Within HSE06 + spin-orbit coupling, electrons as charge carriers in CaAgAsO4 [Cmcm, #63] is found to have an absolute Seebeck coefficient S(T = 300 K) at doping level N = 1e+18 cm⁻³ of -372 μV/K, an absolute Seebeck coefficient S(T = 300 K) at doping level N = 1e+19 cm⁻³ of -185 μV/K and an absolute Seebeck coefficient S(T = 300 K) at doping level N = 1e+20 cm⁻³ of -55 μV/K.

A two-dimensional structure of Y2CBr2 [R-3m, #166] (1 layer) was studied in r2SCAN+D3(BJ)-ATM, where its calculated band-gap energy equals 1.20 eV.

Within r2SCAN+rVV10, the 121Sb Mössbauer spectrum of Ba2MnAu3Sb4 [P-4m2] is found to have a ⟨δ⟩ relative to InSb of -0.30 mm/s.

Within r2SCAN, La4CoPt3 [Pmm2, #25] is found to have a Fermi-level DOS including spin-orbit effects of 0.67 per eV per atom and a cohesive energy including spin-orbit coupling of 5.32 eV/atom.

Within r2SCAN+rVV10, a two-dimensional structure of Sn3Pt2S10 [C2/m, #12] (1 layer) is found to have a surface ionization energy of 6.69 eV.

BaNb(BO3)2 [R-3] was studied in r2SCAN, where its paramagnetic Curie–Weiss temperature equals -4.2 K.

Fm-3m Pd(111) on P4/mmm PdHg(110), fit 4 was studied in r2SCAN+rVV10, where its work of separation W_sep equals 2.80 J m⁻², its shortest distance across the interface equals 2.62 Å and its ΔΦ (Pd relative to PdHg) equals 0.836 eV.

TaMnRuSi [F-43m, #216] was studied in r2SCAN, where its Fermi-level DOS including spin-orbit effects equals 0.014 per eV per atom and its cohesive energy including spin-orbit coupling equals 5.85 eV/atom.

Sc5Si3C [P6_3/mcm, #193] was studied in r2SCAN+rVV10, where its density ρ equals 3.37 g/cm³, its formation energy with respect to competing phases equals 47 meV per atom, its energy of cohesion equals 5.60 eV/atom and its density of states at the Fermi level equals 0.61 per eV per atom.

Au2SnS3 [Cmc2_1, #36] was studied in HSE06 + spin-orbit coupling, where its Seebeck coefficient α at 900 K without doping equals -169 μV/K.

A neutral Ni-on-Ti antisite in MgTiNi4 [F-43m] (24-atom cell, from the pure elements) was studied in HSE06 (remark: doubtful: it includes the strain energy of another functional's geometry), where its defect formation energy equals 2.12 eV.

Rb2VMnF6 [Fm-3m, #225] was studied in PBEsol, where its net magnetic moment μ equals 0.20 Bohr magnetons per atom.

γ-MnS was studied in r2SCAN, where its Vzz at the Mn nucleus equals 0.074 ×10²¹ V/m², its asymmetry parameter η of the Mn EFG tensor equals 0.84, its Mn quadrupolar coupling magnitude equals 0.591 MHz, its highest Mn NQR frequency equals 0.160 MHz, its Vzz at the S nucleus equals 0.12 ×10²¹ V/m² and its asymmetry parameter η of the S EFG tensor equals 0.48.

Tl2BaSn2Te4 [C2/m, #12] (+1.5% uniaxial strain along [010]) was studied in LDA, where its calculated band-gap energy equals 0.44 eV.

Positive charge carriers (holes) in Ca3MoO6 [R-3, #148] was studied in HSE06 + spin-orbit coupling (remark: The holes are so heavy that they may hop rather than move in bands, which the calculation assumes), where its largest ratio of power factor to scattering time at room temperature equals 16 ×10¹⁰ W/(m K² s), its largest ratio of power factor to scattering time at 600 K equals 22 ×10¹⁰ W/(m K² s) and its largest ratio of power factor to scattering time at 900 K equals 22 ×10¹⁰ W/(m K² s).

Within r2SCAN+U, MgIn2VO6 [P1] is found to have a Vzz at the Mg nucleus of 0.82 ×10²¹ V/m², an asymmetry parameter η of the Mg EFG tensor of 0.54, a Mg quadrupolar coupling magnitude of 3.95 MHz, a highest Mg NQR frequency of 1.13 MHz, a Vzz at the V nucleus of 6.78 ×10²¹ V/m² and an asymmetry parameter η of the V EFG tensor of 0.11.